1. Os1 Sc2 Sn1 (P2_1/m): r2SCAN+rVV10 net magnetic moment 0.00 μB/formula unit